Calculated properties

## SrPtAs2O5 [Cmc21]
r2SCAN results
magnetic moment: 0.00 μB/formula unit

## PdSc2O4 [No. 71]
r2SCAN results
magnetic moment: 0.00 μB/formula unit

## ScFe6Sn6 [No. 191]
LDA results
remark: other calculations of this phase find no net moment
magnetic moment: 12.04 μB/formula unit

## CrFe2Pd2 [I4/mmm]
HSE06 results
remark: another spin order may be lower
magnetic moment: 10.17 μB/formula unit